{"compound": "OsBaK2O5", "space_group": "Immm", "method": "r2SCAN", "mean Bader charge (K) [e]": 0.84, "mean Bader charge (Ba) [e]": 1.61, "mean Bader charge (Os) [e]": 2.54, "mean Bader charge (O) [e]": -1.16}
{"compound": "Sn6TeSe5", "space_group": "C2/m", "method": "r²SCAN+rVV10", "absorption of a small sphere in water (400 to 700 nm) [μm²/μm³]": 8.5, "absorption of a small sphere in water (700 to 1350 nm) [μm²/μm³]": 2.0}
{"compound": "Hf7SrO15", "space_group": "P1", "method": "r2SCAN", "volume [Å³/atom]": 12}
{"compound": "RhMn2Cr", "space_group": "P4/mmm", "method": "r2SCAN", "magnetisation [T]": 1.05, "spin polarisation at Fermi level [%]": 54}
{"compound": "V2Hf2CN2", "space_group": "Imm2", "method": "LDA", "energy of formation [eV/atom]": -1.4}
{"compound": "C4H8ClCuOS", "space_group": "P21/c", "method": "r²SCAN+rVV10", "bulk modulus [GPa]": 17}
{"compound": "NpRbCs2Cl6", "space_group": "P2_1/c", "method": "r²SCAN+U", "band centre from the valence band top (filled shells, Np 5f) [eV]": -0.26, "electrons per atom (filled shells, Cl 3p)": 5.6, "band centre from the valence band top (filled shells, Cl 3p) [eV]": -3.05}
{"compound": "GaMnLaO5", "space_group": "Pbam", "method": "r²SCAN+U and HSE06", "static permittivity": 14}
{"compound": "Zn2CuRhBa4", "space_group": "P-6m2", "method": "r²SCAN+rVV10", "electrons per atom (filled shells, Zn 3d)": 10, "band centre from the Fermi level (filled shells, Zn 3d) [eV]": -7.39}
{"compound": "Sn5Pt4Zr4Mg2", "space_group": "R3m", "system": "temperature: 300", "method": "Boltzmann equation in PET-MAD, on a structure that the potential relaxed and DFT didn't", "remark": "without scattering by electrons", "mean lattice thermal conductivity at 300 K by the Boltzmann equation in a learned potential [W/(m K)]": 2.89, "lattice thermal conductivity in its best direction at 300 K by the Boltzmann equation in a learned potential [W/(m K)]": 3.27, "lattice thermal conductivity in its worst direction at 300 K by the Boltzmann equation in a learned potential [W/(m K)]": 2.14, "ratio of the best direction's lattice thermal conductivity to the worst's at 300 K by the Boltzmann equation in a learned potential": 1.53, "mean lattice thermal conductivity with one isotope of each element at 300 K by the Boltzmann equation in a learned potential [W/(m K)]": 2.92, "lattice thermal conductivity along a at 300 K by the Boltzmann equation in a learned potential [W/(m K)]": 3.27}
{"compound": "NbOsO4", "space_group": "I4_1md", "method": "r2SCAN", "largest atomic moment [μB]": 0.46, "magnetisation [T]": 0.00, "size of the spin polarisation at Fermi level [%]": 0.00, "lead of parallel spins over the best other order [meV per magnetic atom]": -7}
{"compound": "Sc3Ag2Zn9", "space_group": "Immm", "method": "r2SCAN", "interband ε2 (3 eV)": 9.6, "interband ε2 (5 eV)": 8.2}